Hf6Pt7Al16 (Fm-3m) by DFT (r2SCAN) => root-mean-square displacement of Hf along one axis at 298 K 0.068 Å, root-mean-square displacement of Pt along one axis at 298 K 0.068 Å, root-mean-square displacement of Al along one axis at 298 K 0.072 Å
Mg2NiCd (Fm-3m) by MACE-MPA-0 (machine-learned potential) => volume per atom 17.3 Å3/atom
VRh2Ir (Cmcm) by DFT (r2SCAN) => plasma energy 4.98 eV, rms Fermi velocity ⟨v_F²⟩^(1/2) 5.20 ×10⁵ m/s, λ × ρ0 10.7 ×10⁻¹⁶ Ω m², smallest principal plasma frequency 4.81 eV, maximum plasma frequency 5.29 eV, ρλ along the most favorable axis 9.13 ×10⁻¹⁶ Ω m²
KSrAs (P4/nmm) by DFT (LDA) => E_form -0.79 eV atom⁻¹
YMgCuP2 (P3m1) by r2SCAN + SOC (remark: The undoped crystal's own electrons and holes change the coefficient by 10 μV/K or more up to 10¹⁹ per cm³ at 600 K and up to 10¹⁹ at 900 K, and the second set's often at heavier doping and lower temperature too. Those values hang on the gap, and on giving electrons and holes the same relaxation time. r2SCAN usually makes a gap too narrow. HSE06 gives these bands a gap of 0.77 eV) => intrinsic carrier concentration at room temperature 1.2e+16 cm⁻³, intrinsic carrier concentration at 600 K 1.6e+18 cm⁻³, intrinsic carrier concentration at 900 K 1.1e+19 cm⁻³
CaFe2O4-type BaLa2O4 by hybrid DFT (HSE06) => E_form -3.25 eV atom⁻¹
CsTlOsCl6 (C2) by r2SCAN+rVV10 => energy above the convex hull 131 meV atom⁻¹, cohesive energy 3.33 eV atom⁻¹, calculated density 3.99 g/cm^3, E_form (SOC) -1.141 eV atom⁻¹
Ru3Ni2Al5 (P2/m), -0.75% biaxial strain in the (001) plane by LAK => DOS near EF (about ±0.2 eV) 0.204 states/eV per atom
ordered CuAlSe1.5S0.5 (C2), conduction-band electrons by r2SCAN + SOC => (S²σ/τ)_max at room temperature subject to abs(S) ≥ 100 μV/K 1.7 ×10¹⁰ W/(m K² s), (S²σ/τ)_max at T = 600 K subject to abs(S) ≥ 100 μV/K 4.7 ×10¹⁰ W/(m K² s)
Mg6Bi2AsN (Fm-3m) by r2SCAN + SOC (remark: The undoped crystal's own electrons and holes change the coefficient by 10 μV/K or more up to 10¹⁸ per cm³ at 600 K and up to 10¹⁹ at 900 K, and the second set's often at heavier doping and lower temperature too. Those values, of which some even have their sign reversed, hang on the gap, and on giving electrons and holes the same relaxation time. r2SCAN usually makes a gap too narrow. HSE06 gives these bands a gap of 0.39 eV) => intrinsic Seebeck coefficient at room temperature -372 uV/K, intrinsic Seebeck coefficient at 600 K -182 uV/K, intrinsic Seebeck coefficient at 900 K -150 uV/K
SrCu3Sn4O12 (Im-3), at 600 K by DFT (r2SCAN) => force from third-order IFCs as % of that from second-order IFCs at classical thermal displacements 22, tunnelling contribution as a percentage of thermal conductivity 11
Ca3ZnAg2 (P4/mmm) by hybrid DFT (HSE06) => lowest zone-center optical phonon frequency (negative if imaginary) 60.65 cm⁻¹
AcSBr (P4/nmm), -2.4% uniaxial strain along [001] by r2SCANh => volume per atom 31.6 Å3/atom
As2O5 (P212121) by DFT (r2SCAN) => highest LO frequency of the IR-active modes 968 cm⁻¹
MgNbPd6 (100) (P4/mmm), MgNbPd2 termination above 4 Pd by DFT (r2SCAN) => workfunction 4.46 eV
Pm-3m ZrRu(111) on Pnma BaSi2O5(100) by r2SCAN+rVV10 (remark: this method failed a lab check: work of separation) => interfacial work of separation 1.02 J/m²
C14 Laves phase TaFe2 by DFT (r2SCAN) => ε1 at 633 nm 5.1, imaginary part of the relative permittivity at 633 nm 33
Y4SiSbTe2 (P2/m), P substituting for Te (site 2 of 2), 12.5% P by DFT-PBEsol => DOS near EF (about ±0.4 eV) 0.252 states/eV per atom
Si2Te (Cmcm) by optB86b-vdW => volume per atom 25.8 Å3/atom
ordered Cd0.75Zn0.25S0.25Te0.75 (P3m1) by DFT (r2SCAN) => lowest zone-center optical phonon frequency (negative if imaginary) 25.06 cm⁻¹
LaTiPt2Al (I-4m2) by MACE-MPA-0 (machine-learned potential) => lowest zone-center optical phonon frequency (negative if imaginary) 71.45 cm⁻¹
Hf7P4 (C2/m) by DFT (r2SCAN) => SOC-corrected cohesive energy 6.23 eV atom⁻¹
HfNi5 (Cmmm), -3% biaxial strain in the (100) plane by PET-OMAD-S (machine-learned potential) => volume per atom 11.4 Å3/atom
LaAg3Al (I4mm) by DFT (r2SCAN) => absolute value of the nuclear quadrupole coupling constant of aluminum 0.926 MHz, highest Al NQR frequency 0.278 MHz
ordered Cd0.5Zn0.5Se (R3m), F substituting for Se, site 3a at 0 0 0.62 by r2SCAN+rVV10 with HSE06 band edges => zero-phonon line (ZPL) for hole capture at q = -1 1.14 eV, relaxation energy for hole capture in charge state -1 0.47 eV, mean energy of the phonons coupled to hole capture by a centre of charge -1 20 meV, lower-bound estimate of the Huang–Rhys parameter S for hole trapping in charge state -1 23.7, classical barrier height Eb for nonradiative h⁺ capture at q = -1 0.23 eV, luminescence peak if a centre of charge -1 captures a hole radiatively 0.66 eV
La2IrIn8 (Cmmm), Hf substituting for La, 1 in 6 by hybrid DFT (HSE06) (remark: doubtful: it includes the strain energy of another functional's geometry) => substitutional energy 2.06 eV
LaHI2 (R3m) by HSE06+D3(BJ) => theoretical minimum vertical band gap 3.943 eV, harmonic mean of the directional hole effective masses 2.344 m_e
La6Zn23Ge (Fm-3m) by DFT (r2SCAN) => main component Vzz of the EFG tensor at La -0.37 ×10²¹ V/m², η of the EFG at La 0.00, absolute value of the nuclear quadrupole coupling constant of lanthanum 1.82 MHz, highest La NQR frequency 0.391 MHz, main component Vzz of the EFG tensor at Ge 0.00 ×10²¹ V/m²
GeMo7Si16O48 (P2) by r2SCAN+U => volume per atom 11.8 Å3/atom
BiScTe3 (R3m), Te antisite on the Bi site by r2SCAN+rVV10 with HSE06 band edges (remark: further charges may be stable) => zero-phonon line (ZPL) for hole capture at q = -2 0.65 eV, relaxation energy for hole capture in charge state -2 0.33 eV, mean energy of the phonons coupled to hole capture by a centre of charge -2 9 meV, lower-bound estimate of the Huang–Rhys parameter S for hole trapping in charge state -2 37.1, classical barrier height Eb for nonradiative h⁺ capture at q = -2 0.07 eV, luminescence peak if a centre of charge -2 captures a hole radiatively 0.32 eV
Ba3Si2As4 (C2/c), at 300 K by r2SCAN+rVV10 => κL along a 1.4 W m-1 K-1, lattice thermal conductivity along the b axis 1.3 W m-1 K-1, c-axis lattice thermal conductivity 1.3 W m-1 K-1
Tl2Hg2PdCl8 (C2/m) by r2SCAN+rVV10 shifted to the HSE06 gap => direct absorption onset at α = 1 μm⁻¹ 3.93 eV, theoretical energy difference ΔE (absorption onset minus band gap) 1.01 eV, direct absorption onset at α = 10 μm⁻¹ 4.38 eV, absorption coefficient at 589 nm from direct transitions 0.00 per μm, ideal solar cell efficiency η (thickness L = 0.5 μm, direct absorption) 1.4 %